[PBEsol] SiGe [R-3m]: cell volume (hexagonal axes, 12 atoms) = 257.5 Å³, volume per atom = 21.45 Å³
[PBE] Ti5Mn4Bi4 [R3m]: unit cell volume (hexagonal axes) = 749.2 Å³, number of atoms in the cell = 39
[MACE-MPA-0 (machine-learned potential)] NaAlSi2O6 jadeite: unit cell volume = 419.3 Å³, number of atoms in the cell = 40
[SG4] InGa2S2 [R3m]: unit cell volume (hexagonal axes, 15 atoms) = 294.8 Å³
[AM05] rock-salt YAs [Fm-3m]: unit cell volume = 190.2 Å³, number of formula units Z = 4, volume per atom = 23.78 Å³
[rigid-ion Morse (force field)] monoclinic Ge3SiO8 [C2/m]: volume of the unit cell = 219.3 Å³, number of atoms in the cell = 24
[MACE-MPA-0 (machine-learned potential)] tetragonal Zr2Ga [I4/mcm]: cell volume = 244.1 Å³, number of formula units Z = 4
[r2SCAN+rVV10] tavorite-type Fe(SO4)(OH) [C2/c]: unit cell volume (32 atoms) = 343.0 Å³
[vdW-DF] rhombohedral P4Se3 [R-3m]: unit cell volume (hexagonal axes) = 491.4 Å³, number of atoms in the cell = 21, volume per atom = 23.40 Å³
[r2SCAN+rVV10] CuGe6Te7 [R-3]: cell volume (hexagonal axes) = 2385 Å³, number of formula units Z = 6, volume per atom = 28.39 Å³
[r2SCAN] cubic NiCd [Fd-3m]: unit-cell volume (Z = 48) = 1462 Å³, volume per atom = 15.23 Å³
[PBE+D3(BJ)] monoclinic MgSn5O6 [Cm]: volume of the unit cell (24 atoms) = 415.0 Å³
[r2SCAN+rVV10] rhombohedral Tl4CaBr6 [R-3c]: unit cell volume (hexagonal axes) = 2218 Å³, number of formula units Z = 6
[r2SCAN] orthorhombic Sr2CaMoO6 [Pmmn]: unit cell volume = 284.4 Å³, number of formula units Z = 2
[HSE06] pyrochlore Y2Os2O7: volume of the conventional unit cell (88 atoms) = 1050 Å³
[r2SCAN] tetragonal Sc2TiIn [P4/mmm]: unit-cell volume (Z = 1) = 86.29 Å³